Crystal	Space group	Method	Result
CaCu$_3$Ga$_2$Ru$_2$O$_{12}$	C2/m	r²SCAN+U	minimum Cu–O interatomic distance 1.93 Å; minimum Ru–O interatomic distance 1.94 Å; minimum Ga–O interatomic distance 1.95 Å; minimum Ca–O interatomic distance 2.59 Å
ScNi$_5$B$_2$	Immm	r2SCAN	minimum Ni–B interatomic distance 2.00 Å; minimum Sc–B interatomic distance 2.69 Å